With AM05, we obtain for Zr2C (dizirconium carbide) (R-3m, No. 166) a cell volume (hexagonal axes, Z = 3) of 151.4 Å³ and a volume per atom of 16.82 Å³.